Computed values

r2SCAN meta-GGA predicts that Ni3Ge2 (space group Pnma, no. 62) has a total magnetic moment per formula unit of 0.00 μB.